rev-vdW-DF2 gives ordered MoSe₀.₅Te₁.₅ [No. 25] a volume of the unit cell (12 atoms) of 290.3 Å³. r²SCAN gives Pt₅Cu [No. 6] a volume of the unit cell of 89.27 Å³ and a number of formula units Z of 1. MACE-MPA-0 (machine-learned potential) gives HfNbPd [P4/nmm] a volume of the unit cell of 109.7 Å³ and a number of atoms in the cell of 6. Stillinger-Weber (force field) gives ordered Cd₀.₅Zn₀.₅Se [No. 160] a volume of the unit cell (hexagonal axes) of 300.9 Å³ and a number of atoms in the cell of 12. r²SCAN+rVV10 gives CaI2 [I41/amd] a volume of the unit cell (Z = 4) of 495.7 Å³ and a volume per atom of 41.31 Å³. r²SCAN predicts that La2S2Te [P-3m1] has a volume of the unit cell (Z = 1) of 152.4 Å³. SevenNet-l3i5 (machine-learned potential) predicts that BaSrZrNbO6 [F-43m] has a volume of the unit cell (Z = 4) of 582.1 Å³. HSE06 predicts that K₄Mg₄As₂BiSb [No. 107] has a volume of the unit cell of 716.7 Å³ and a number of atoms in the cell of 24. optB86b-vdW predicts that Ba₂CuO₂F [No. 166] has a volume of the unit cell (hexagonal axes) of 384.3 Å³ and a number of formula units Z of 3. PET-OMat-S (machine-learned potential) predicts that MnAuCu [No. 107] has a volume of the unit cell (6 atoms) of 88.45 Å³. MACE-MPA-0 (machine-learned potential) predicts that Ti₃NP [No. 140] has a volume of the unit cell of 259.2 Å³, a number of atoms in the cell of 20 and a volume per atom of 12.96 Å³. r²SCAN+U predicts that K₃BaCe₂O₆ [No. 12] has a volume of the unit cell of 443.0 Å³, a number of formula units Z of 2 and a volume per atom of 18.46 Å³. PBEsol predicts that Mg₃SeTe₂ [No. 44] has a volume of the unit cell of 369.5 Å³ and a number of atoms in the cell of 12. r²SCAN predicts that kesterite Ag₂FeSnS₄ has a volume of the unit cell of 367.2 Å³ and a number of atoms in the cell of 16. r²SCAN gives NiSnGe [No. 62] a volume of the unit cell of 212.9 Å³, a number of atoms in the cell of 12 and a volume per atom of 17.74 Å³. AM05 gives hexagonal cadmium telluride [No. 186] a volume of the unit cell (4 atoms) of 138.7 Å³.